DFT results

r2SCAN gives 3.65 Å phase (MgSi(OH)₆) in No. 4 a total spin moment per formula unit of 0.00 μB.

r2SCAN predicts that Cs₈Ta₇SbF₄₈ in No. 148 has a total spin moment per formula unit of 0.00 μB.

PBEsol+SOC gives Ti3Co2Cu in P4/mmm a total spin moment per formula unit of 0.63 μB.

PBEsol gives CaLaMn₄Ge₄ in No. 123 (remark: another spin order may be lower) a total spin moment per formula unit of 7.82 μB.

r2SCAN gives HoNiSb in No. 216 (remark: 4f moments left out) a total spin moment per formula unit of 0.00 μB.

r2SCAN gives Ca2HgGa in Fm-3m a total spin moment per formula unit of 0.00 μB.

r2SCAN gives Nb₂ReTc in No. 225 a total spin moment per formula unit of 0.00 μB.

r2SCAN gives CaLa₈Ru₂₇Si₁₇C in No. 38 a total spin moment per formula unit of 0.00 μB.

r2SCAN+rVV10 gives SnTe in No. 63 a total spin moment per formula unit of 0.00 μB.

r2SCAN+rVV10 gives Sr₃TeS₂ in No. 12 a total spin moment per formula unit of 0.00 μB.

r2SCAN gives BaSr2S4 in Immm a total spin moment per formula unit of 0.00 μB.

r2SCANh predicts that NaInF₄ in No. 141 has a total spin moment per formula unit of 0.00 μB.

r2SCAN+rVV10 gives Be₂InF₇ in No. 4 a total spin moment per formula unit of 0.00 μB.

r2SCAN gives CoNi₇ in No. 225 a total spin moment per formula unit of 6.92 μB.

r2SCAN predicts that BaGa₅Si₃ in No. 2 has a total spin moment per formula unit of 0.00 μB.

r2SCAN predicts that MgZr3N in Pm-3m has a total spin moment per formula unit of 0.00 μB.

r2SCAN gives Na₂BiSbSe₄ in No. 8 a total spin moment per formula unit of 0.00 μB.

PBE predicts that MoCl₃ in No. 59 has a total spin moment per formula unit of 0.00 μB.

PBE predicts that Cr2RuP in I-42m has a total spin moment per formula unit of 0.00 μB.

HSE06 predicts that ideal beta-cristobalite GeO2 in Fd-3m has a total spin moment per formula unit of 0.00 μB.

HSE06 gives Ni₇RhPd₂ in No. 5 (remark: another spin order may be lower) a total spin moment per formula unit of 8.20 μB.

r2SCAN predicts that AgZnF₃ in No. 221 has a total spin moment per formula unit of 0.00 μB.

r2SCAN+rVV10 gives Ag3SiTe3 in R-3 a total spin moment per formula unit of 0.00 μB.

AM05 predicts that Zr₂Fe₃Ge in No. 194 has a total spin moment per formula unit of 4.07 μB.